DFT results

(10-10)-oriented rhombohedral Mg4Pt2PdAu surface in R-3m, No. 166, 3.9 Å slab
functional: BEEF-vdW
remark: doubtful: it includes the strain energy of another functional's geometry
surface energy: 1.22 J/m²